First-principles data

Q: What does r2SCAN+rVV10 give for Ca$_{9}$Bi$_{3}$N$_{2}$ in P-3m1, No. 164?
A: The energy above hull is 33 meV/atom, the cohesive energy is 3.72 eV/atom, the states at Fermi level is 0.23 per eV per atom, the unenhanced Sommerfeld coefficient is 7.4 mJ/(mol K²), the density is 4.71 g/cm³ and the formation energy with spin-orbit coupling is -1.044 eV/atom.

Task: estimate the r2SCAN, harmonic, at constant volume result for Ta$_{3}$AlB$_{8}$ in P6/mmm, No. 191.
Answer: harmonic heat capacity at 298 K by r2SCAN 192 J/(mol K)

Task: estimate the DFT-r2SCAN result for LaPd$_{2}$ in P6/mmm, No. 191.
Answer: energy above hull 85 meV/atom, cohesive energy 4.82 eV/atom, states at Fermi level 0.53 per eV per atom, unenhanced Sommerfeld coefficient 3.75 mJ/(mol K²) and density 8.63 g/cm³

Q: What does PBEsol+DMFT give for CuPdAs in P4/nmm, No. 129?
A: The electronic heat capacity coefficient γ is 3.207 mJ/(mol K²).

Q: What does DFT-r2SCAN give for LiSrSbS3 in P21/c?
A: The isochoric heat capacity (50 K) is 42.6 J/(mol K), the isochoric heat capacity (100 K) is 88.2 J/(mol K), the isochoric heat capacity (200 K) is 127.2 J/(mol K), the isochoric heat capacity (298 K) is 138.6 J/(mol K), the isochoric heat capacity (600 K) is 147.0 J/(mol K) and the isochoric heat capacity (1000 K) is 148.8 J/(mol K).

Q: What does DFT-r2SCAN give for LaFe$_{8}$Si$_{5}$ in I4/mcm, No. 140?
A: The energy above hull is 13 meV/atom, the cohesive energy is 4.94 eV/atom, the states at Fermi level is 0.53 per eV per atom, the unenhanced Sommerfeld coefficient is 17.4 mJ/(mol K²) and the density is 6.42 g/cm³.

Task: estimate the r2SCAN+U result for Fe2P2O7 in P21/c.
Answer: vibrational entropy (50 K) 12 J/(mol K), vibrational entropy (100 K) 47 J/(mol K), vibrational entropy (200 K) 122 J/(mol K), vibrational entropy (298 K) 187 J/(mol K), vibrational entropy (600 K) 336 J/(mol K) and vibrational entropy (1000 K) 463 J/(mol K)

Q: What does DFT-r2SCAN give for Mg$_{8}$Pt$_{2}$Au in C2/m, No. 12?
A: The energy above hull is 24 meV/atom, the cohesive energy is 3.15 eV/atom, the states at Fermi level is 0.34 per eV per atom, the unenhanced Sommerfeld coefficient is 8.8 mJ/(mol K²), the density is 6.24 g/cm³ and the formation energy with spin-orbit coupling is -0.558 eV/atom.

Q: What does DFT-r2SCAN give for D022 tantalum trialuminide (TaAl3)?
A: The specific heat at 300 K is 0.339 J/(g K) and the electrons part of heat capacity is 0.4 J/(mol K).

Q: What does DFT-r2SCAN give for FeRuIr$_{6}$ in P4/mmm, No. 123?
A: The energy above hull is 0.0 meV/atom, the cohesive energy is 6.80 eV/atom, the states at Fermi level is 0.69 per eV per atom, the unenhanced Sommerfeld coefficient is 12.96 mJ/(mol K²), the density is 19.53 g/cm³ and the formation energy with spin-orbit coupling is -0.087 eV/atom.

Q: What does PBEsol+DMFT give for γ-iron disilicide (FeSi2)?
A: The electronic heat capacity coefficient γ is 9.204 mJ/(mol K²).

Q: What does DFT-r2SCAN give for LaCu2Al3 in Cmcm?
A: The energy above hull is 47 meV/atom, the cohesive energy is 4.19 eV/atom, the states at Fermi level is 0.31 per eV per atom, the unenhanced Sommerfeld coefficient is 4.44 mJ/(mol K²) and the density is 5.38 g/cm³.

Task: estimate the DFT-r2SCAN result for EuCoAs$_{2}$ in Cmcm, No. 63.
Answer: energy above hull 22 meV/atom, cohesive energy 3.93 eV/atom, states at Fermi level 0.67 per eV per atom, unenhanced Sommerfeld coefficient 6.32 mJ/(mol K²) and density 7.95 g/cm³

Q: What does DFT-r2SCAN give for tetragonal Fe2TbSi2 in I4/mmm?
A: The energy above hull is 0.0 meV/atom, the states at Fermi level is 0.27 per eV per atom, the unenhanced Sommerfeld coefficient is 3.15 mJ/(mol K²), the density is 6.94 g/cm³ and the net moment without 4f moments is 5.03 μB per formula unit.

Task: estimate the PBEsol+DMFT result for Sc$_{3}$CoAg$_{2}$ in P4/mmm, No. 123 (+1.5% biaxial strain in the (001) plane).
Answer: electronic heat capacity coefficient γ 14.322 mJ/(mol K²)

Task: estimate the DFT-r2SCAN result for TaVRuGa in F-43m, No. 216.
Answer: energy above hull 11 meV/atom, cohesive energy 5.90 eV/atom, states at Fermi level 0.11 per eV per atom, unenhanced Sommerfeld coefficient 1.00 mJ/(mol K²), density 11.21 g/cm³ and formation energy with spin-orbit coupling -0.462 eV/atom

Task: estimate the DFT-r2SCAN result for Eu$_{2}$Sc$_{2}$Sn$_{2}$O in I4/mmm, No. 139.
Answer: energy above hull 0.0 meV/atom, cohesive energy 4.66 eV/atom, states at Fermi level 0.16 per eV per atom, unenhanced Sommerfeld coefficient 2.59 mJ/(mol K²), density 6.35 g/cm³ and formation energy with spin-orbit coupling -1.557 eV/atom

Task: estimate the PBEsol+DMFT result for the (101) surface of Ti3IrCo2 in P4/mmm (8.4 Å film).
Answer: electronic heat capacity coefficient γ 35.700 mJ/(mol K²)

Q: What does DFT-r2SCAN give for Sc$_{5}$SiSe$_{4}$ in I4/m, No. 87?
A: The energy above hull is 4 meV/atom, the cohesive energy is 5.16 eV/atom, the states at Fermi level is 0.48 per eV per atom, the unenhanced Sommerfeld coefficient is 11.3 mJ/(mol K²) and the density is 4.61 g/cm³.

Q: What does DFT-r2SCAN give for Ca2YPd9 in P4/mmm?
A: The energy above hull is 34 meV/atom, the cohesive energy is 4.41 eV/atom, the states at Fermi level is 0.64 per eV per atom, the unenhanced Sommerfeld coefficient is 18.1 mJ/(mol K²) and the density is 9.10 g/cm³.

Task: estimate the DFT-r2SCAN result for Sc2PdGe2 in C2/m.
Answer: energy above hull 24 meV/atom, cohesive energy 4.90 eV/atom, states at Fermi level 0.49 per eV per atom, unenhanced Sommerfeld coefficient 5.80 mJ/(mol K²) and density 6.25 g/cm³

Q: What does DFT-PBEsol give for tetragonal PbSiS4 in I-4?
A: The lowest optical phonon at the zone centre (negative if imaginary) is 74.04 cm⁻¹, the mean linear thermal expansion coefficient at 300 K is 16.29 10⁻⁶/K, the mean Grüneisen parameter at 300 K is 0.469, the heat capacity at constant pressure at 300 K is 132.18 J/(mol K) and the entropy at 298.15 K is 194.28 J/(mol K).

Task: estimate the PBEsol+DMFT result for Co$_{3}$Ni in P-6m2, No. 187 (at 8 GPa).
Answer: electronic heat capacity coefficient γ 49.08 mJ/(mol K²)

Task: estimate the DFT-r2SCAN result for Ba$_{3}$InGa in C2/m, No. 12.
Answer: energy above hull 72 meV/atom, cohesive energy 2.66 eV/atom, states at Fermi level 0.55 per eV per atom, unenhanced Sommerfeld coefficient 6.45 mJ/(mol K²) and density 4.60 g/cm³